Task: estimate the r²SCAN result for Y$_2$Rh$_2$Al$_3$ (C2/m, #12).
Answer: energy above the hull (EAH) 21 meV/atom, energy of cohesion 5.17 eV per atom, N(E$_F$) 0.46 per eV per atom, bare electronic specific heat coefficient γ 7.63 mJ/(mol K²) and density ρ 5.79 g/cc

Task: estimate the r²SCAN result for CoRhIr$_4$ (Pmmn, #59).
Answer: energy above the hull (EAH) 21 meV/atom, energy of cohesion 6.44 eV per atom, N(E$_F$) 0.84 per eV per atom, bare electronic specific heat coefficient γ 11.94 mJ/(mol K²), density ρ 18.88 g/cc and formation energy per atom including spin-orbit coupling -0.006 eV per atom

Task: estimate the r²SCAN result for LaNiAuSi$_2$ (I$\bar{4}$m2, #119).
Answer: energy above the hull (EAH) 63 meV/atom, energy of cohesion 4.97 eV per atom, N(E$_F$) 0.43 per eV per atom, bare electronic specific heat coefficient γ 5.05 mJ/(mol K²), density ρ 8.36 g/cc and formation energy per atom including spin-orbit coupling -0.716 eV per atom

Q: What does r²SCAN give for Na$_2$BaCd$_2$Sn$_2$ (R$\bar{3}$m, #166)?
A: The energy above the hull (EAH) is 0.0 meV/atom, the energy of cohesion is 2.29 eV per atom, the N(E$_F$) is 0.12 per eV per atom, the bare electronic specific heat coefficient γ is 1.96 mJ/(mol K²), the density ρ is 5.10 g/cc and the formation energy per atom including spin-orbit coupling is -0.457 eV per atom.

Q: What does r²SCAN give for BaAu$_9$Sb$_2$ (R$\bar{3}$m, #166)?
A: The energy above the hull (EAH) is 91 meV/atom, the energy of cohesion is 3.35 eV per atom, the N(E$_F$) is 0.35 per eV per atom, the bare electronic specific heat coefficient γ is 10.0 mJ/(mol K²), the density ρ is 12.74 g/cc and the formation energy per atom including spin-orbit coupling is -0.188 eV per atom.

Q: What does r²SCAN give for Sr2CuTaS5 (Cmc21)?
A: The energy above the hull (EAH) is 69 meV/atom, the energy of cohesion is 4.90 eV per atom, the N(E$_F$) is 0.09 per eV per atom, the bare electronic specific heat coefficient γ is 1.89 mJ/(mol K²), the density ρ is 4.92 g/cc and the formation energy per atom including spin-orbit coupling is -1.543 eV per atom.

Task: estimate the r²SCAN result for SrPt2Au10 (Fmmm).
Answer: energy above the hull (EAH) 22 meV/atom, energy of cohesion 3.87 eV per atom, N(E$_F$) 0.27 per eV per atom, bare electronic specific heat coefficient γ 8.3 mJ/(mol K²), density ρ 16.47 g/cc and formation energy per atom including spin-orbit coupling -0.226 eV per atom

Q: What does r²SCAN give for YTi2Ga4 (I4/mmm)?
A: The energy above the hull (EAH) is 24 meV/atom, the energy of cohesion is 4.16 eV per atom, the N(E$_F$) is 0.51 per eV per atom, the bare electronic specific heat coefficient γ is 8.47 mJ/(mol K²) and the density ρ is 6.22 g/cc.

Q: What does r²SCAN give for NiRuZnGa (F$\bar{4}$3m, #216)?
A: The energy above the hull (EAH) is 27 meV/atom, the energy of cohesion is 4.10 eV per atom, the N(E$_F$) is 0.37 per eV per atom, the bare electronic specific heat coefficient γ is 3.44 mJ/(mol K²) and the density ρ is 9.71 g/cc.

Q: What does r²SCAN give for CrCo$_5$ (Cm, #8)?
A: The energy above the hull (EAH) is 175 meV/atom, the energy of cohesion is 4.35 eV per atom, the N(E$_F$) is 0.88 per eV per atom, the bare electronic specific heat coefficient γ is 12.48 mJ/(mol K²) and the density ρ is 8.81 g/cc.

Task: estimate the r²SCAN result for Au$_{13}$Al$_5$ (C2/m, #12).
Answer: energy above the hull (EAH) 52 meV/atom, energy of cohesion 3.70 eV per atom, N(E$_F$) 0.26 per eV per atom, bare electronic specific heat coefficient γ 11.2 mJ/(mol K²), density ρ 14.73 g/cc and formation energy per atom including spin-orbit coupling -0.239 eV per atom

Q: What does r²SCAN give for Ba$_2$Cu$_3$AuSb$_4$ (P$\bar{4}$m2, #115)?
A: The energy above the hull (EAH) is 31 meV/atom, the energy of cohesion is 3.51 eV per atom, the N(E$_F$) is 0.34 per eV per atom, the bare electronic specific heat coefficient γ is 8.1 mJ/(mol K²), the density ρ is 7.82 g/cc and the formation energy per atom including spin-orbit coupling is -0.571 eV per atom.